First-principles data

We ran r²SCAN on Ba2RhIn2 (space group C2/m) and found that its field gradient Vzz (Rh) is -6.19 ×10²¹ V/m² and its field gradient's asymmetry (Rh) is 0.21.
We ran r²SCAN on CuPdS2 (space group Pmna) and found that its field gradient Vzz (Cu) is 2.51 ×10²¹ V/m², its field gradient's asymmetry (Cu) is 0.19, its quadrupole coupling size (Cu) is 13.3 MHz, its highest NQR line (Cu) is 6.71 MHz, its field gradient Vzz (S) is 4.74 ×10²¹ V/m² and its field gradient's asymmetry (S) is 0.26.
We ran r²SCAN+rVV10 on AuTeCl7 (space group No. 2) and found that its field gradient Vzz (Te) is -28.9 ×10²¹ V/m² and its field gradient's asymmetry (Te) is 0.10.
We ran r²SCAN on Ruddlesden-Popper Ca3Ti2O7 and found that its field gradient Vzz (Ti) is -1.71 ×10²¹ V/m², its field gradient's asymmetry (Ti) is 0.46, its quadrupole coupling size (Ti) is 10.2 MHz and its highest NQR line (Ti) is 2.14 MHz.
When RbAgF4 (space group No. 140) is calculated with r²SCAN, the field gradient Vzz (Rb) is -2.75 ×10²¹ V/m², the field gradient's asymmetry (Rb) is 0.00, the quadrupole coupling size (Rb) is 8.89 MHz, the highest NQR line (Rb) is 4.44 MHz, the field gradient Vzz (Ag) is -18.2 ×10²¹ V/m² and the field gradient's asymmetry (Ag) is 0.09.
We ran r²SCAN on ZrAlGe (space group Cmcm) and found that its field gradient Vzz (Zr) is 1.26 ×10²¹ V/m², its field gradient's asymmetry (Zr) is 0.81, its quadrupole coupling size (Zr) is 5.35 MHz, its highest NQR line (Zr) is 1.46 MHz, its field gradient Vzz (Al) is -0.17 ×10²¹ V/m² and its field gradient's asymmetry (Al) is 0.09.
When Ag6RhBr12 (space group No. 148) is calculated with r²SCAN+rVV10, the field gradient Vzz (Ag) is 4.35 ×10²¹ V/m², the field gradient's asymmetry (Ag) is 0.47, the field gradient Vzz (Rh) is 0.60 ×10²¹ V/m² and the field gradient's asymmetry (Rh) is 0.00.
We ran r²SCAN+rVV10 on Ca2InGaSe5 (space group Cmc21) and found that its field gradient Vzz (In) is 2.90 ×10²¹ V/m², its field gradient's asymmetry (In) is 0.21, its quadrupole coupling size (In) is 54.2 MHz, its highest NQR line (In) is 9.00 MHz, its field gradient Vzz (Ga) is -3.31 ×10²¹ V/m² and its field gradient's asymmetry (Ga) is 0.65.